Task: estimate the PBEsol, quasi-harmonic to first order, at constant pressure, with the electrons' part, if any result for Mo3Rb2As3 (P-6m2).
Answer: molar heat capacity C_p at room temperature using the PBEsol functional 196.8 J/(mol K)

Task: estimate the PBEsol, quasi-harmonic to first order, at constant pressure, with the electrons' part, if any result for BaSiN2 (Cmce).
Answer: molar heat capacity C_p at room temperature using the PBEsol functional 71.6 J/(mol K)

Q: What does PBEsol, quasi-harmonic to first order, at constant pressure, with the electrons' part, if any give for ZnIr5Mg2B2 (P4/mbm)?
A: The molar heat capacity C_p at room temperature using the PBEsol functional is 223 J/(mol K).

Q: What does PBEsol, quasi-harmonic to first order, at constant pressure give for rock-salt YAs (Fm-3m)?
A: The molar heat capacity C_p at room temperature using the PBEsol functional is 48.2 J/(mol K).

Q: What does PBEsol, quasi-harmonic to first order, at constant pressure, with the electrons' part, if any give for Ir7Sc4Si6 (Im-3m)?
A: The molar heat capacity C_p at room temperature using the PBEsol functional is 391 J/(mol K).

Q: What does PBEsol, quasi-harmonic to first order, at constant pressure, with the electrons' part, if any give for BaHfN2 (P4/nmm)?
A: The molar heat capacity C_p at room temperature using the PBEsol functional is 82.8 J/(mol K).

Task: estimate the PBEsol, quasi-harmonic to first order, at constant pressure, with the electrons' part, if any result for Al4Ga2Si5P5 (R3m).
Answer: molar heat capacity C_p at room temperature using the PBEsol functional 339 J/(mol K)

Task: estimate the PBEsol, quasi-harmonic to first order, at constant pressure, with the electrons' part, if any result for PtTaSi (Pnma).
Answer: molar heat capacity C_p at room temperature using the PBEsol functional 70.2 J/(mol K)

Q: What does PBEsol, quasi-harmonic to first order, at constant pressure, with the electrons' part, if any give for ordered Ba0.5Ca0.5 (Pm-3m)?
A: The molar heat capacity C_p at room temperature using the PBEsol functional is 26.2 J/(mol K).

Task: estimate the PBEsol, quasi-harmonic to first order, at constant pressure, with the electrons' part, if any result for AlY2Si2 (Immm).
Answer: molar heat capacity C_p at room temperature using the PBEsol functional 116.5 J/(mol K)

Task: estimate the PBEsol, quasi-harmonic to first order, at constant pressure, with the electrons' part, if any result for Tc2Ti3Si3C (P6_3/mcm).
Answer: molar heat capacity C_p at room temperature using the PBEsol functional 193.5 J/(mol K)

Task: estimate the PBEsol, quasi-harmonic to first order, at constant pressure, with the electrons' part, if any result for Ho2SbTe (P-6m2).
Answer: molar heat capacity C_p at room temperature using the PBEsol functional 99.6 J/(mol K)